Formula  Space group  Case  Theory  Remark  Result
Cs₂PuBr₅Cl  I4mm, tetragonal  -  r²SCAN+rVV10  -  n-type DOS effective mass 16 mₑ; effective density of states in the conduction band at 300 K 1.6e+21 cm⁻³; energy of the next same-spin conduction band above the lowest conduction band 0.00 eV; hole effective mass 3.9 mₑ; valence-band density-of-states effective mass 3.8 mₑ; valence band effective density of states Nv at 300 K 1.9e+20 cm⁻³
spinel CdGa2O4  Fd-3m  at 4 GPa  GLLB-SC  -  me* 0.27 mₑ
HfRu2Se6  Pm  -  r²SCAN+rVV10  -  calculated VBM–CBM gap 0.0 eV
LaTi₂InC  P4/mmm, tetragonal  -  r²SCAN  doubtful: the cells may be in different spin or electronic states, so their differences needn't come from the stated change; without LO-TO splitting  top zone-centre optical mode 489 cm⁻¹
FrKBr₂  R3̄m, rhombohedral  constrained to the FrKCl₂ lattice  r²SCAN  -  lowest optical phonon frequency at Γ (imaginary shown as negative) 65.58 cm⁻¹; mean clamped-ion dielectric constant 2.728; orientationally averaged refractive index in the long-wavelength limit 1.652; birefringence (ne − no) 0.016
AgPt₂Ga  I4/mmm, tetragonal  constrained to the MgPt₂Ga lattice  PBEsol  -  (ρλ)_ab 13.11 10⁻¹⁶ Ω m²; ρλ along the c-axis 7.773 10⁻¹⁶ Ω m²
TiV₂W  F4̄3m, cubic  -  r²SCAN  -  intraband plasma frequency 4.48 eV; √⟨v_F²⟩ 3.59 ×10⁵ m/s; product of electrical resistivity ρ and carrier mean free path λ 9.68 ×10⁻¹⁶ Ω m²
Ba₂Bi₂O₇  Imma, orthorhombic  O vacancy, 8h site at (0, 0.09, 0.29), in equilibrium with the host's decomposition products  r²SCAN with HSE06 band edges  further charges may be stable  defect formation enthalpy with the Fermi energy at midgap -0.29 eV